| Formula | Symmetry | System | Functional | Remark | Electron effective mass m* [m0] | measured |
|---|---|---|---|---|---|---|
| alpha-lithium oxide | - | - | LDA | - | 0.50 | - |
| As2CaCd2 | P-3m1 | using the CaZn2As2 cell parameters | PBEsol | - | 0.07 | - |
| zinc-blende ZnS | - | (001) biaxial strain, ε∥ = +3%, ε⊥ = 0 | PBEsol | - | 0.16 | unstrained ZnS (cubic, F-43m): electron mass 0.34 m_e |
| Ge2STe | R3m | biaxial ε∥ = -0.5%, (0001) plane | GLLB-SC | - | 0.32 | - |
| AlCaHSi | P3m1 | using the SrAlSiH cell parameters | rev-vdW-DF2 | - | 0.30 | - |
| GaIn6P7 | R3m | -0.8% biaxial strain in the (0001) plane | PBEsol | - | 0.06 | - |
| CuAu-ordered GaAlN2 | P-4m2 | - | PBE | - | 0.25 | - |
| GeSeTe3Zr | P2_1/m | - | r2SCAN+rVV10 | - | 0.23 | - |
| Mo3S6Se2W | Cm | - | PBE | doubtful | 0.59 | - |
| ZnSiN2 | R-3m | - | PBE | - | 0.43 | - |
| zinc-blende cadmium telluride | F-43m | at 2 GPa | PBEsol | - | 0.06 | CdTe (zincblende, F-43m) at ambient pressure: electron mass 0.1 m_e (300 K) |
| rock-salt NaBr | Fm-3m | - | PBEsol+D3 | - | 0.30 | - |
| AlN2Sc | R3m | [1-100] axis strained by +1.6%, remaining dimensions unchanged | PBEsol | doubtful | 1.65 | - |
| thorium titanate | C2/m | uniaxial [001] strain of +3% | LAK | doubtful | 2.02 | - |
| YInN2 | R-3m | - | PBE | - | 0.20 | - |
| CaPb3Se4 | Pm-3m | - | PBE | - | 0.12 | - |
| lead tetrafluoride | - | 2D slab | r2SCAN+SOC | - | 0.99 | - |
| MoO4W | P-6m2 | (0001) biaxial strain, ε∥ = -3%, ε⊥ = 0 | PBEsol | - | 0.67 | - |
| GeMgO2 | R-3m | - | LDA (VWN) | - | 0.52 | - |
| cubic cadmium fluoride | - | - | PBE | - | 0.38 | electron mass 0.4 m_e |
| antifluorite Na2Se | Fm-3m | at 3 GPa | PBE | - | 0.24 | - |
| HgS3Zn2 | P3m1 | - | PBEsol | - | 0.10 | - |
| Al3Ba3Ge2H3Si | R3 | - | PBEsol | - | 0.24 | - |
| B6O | R-3m | -1% biaxial strain in the (0001) plane | LAK | - | 0.32 | - |
| Li8OTe3 | Pm-3m | - | r²SCAN | - | 0.40 | - |
| BaSb2Te4 | - | 2D slab | r²SCAN | - | 0.13 | - |
| AlCl6Ga | C2 | 2D slab, 2 layers thick | LDA | doubtful | 1.05 | - |
| lead indium niobate | Cm | - | r²SCAN | - | 0.50 | - |
| Li3PbSb3Te7 | R3 | - | r2SCAN+rVV10 | - | 0.20 | - |
| B3N2P | I-4m2 | - | LDA | - | 0.41 | - |
| In2N5Sc2Y | P-1 | - | PBE | - | 0.45 | - |
| alpha-sodium disulfide | - | biaxial ε∥ = +2%, (0001) plane | LDA | - | 0.36 | - |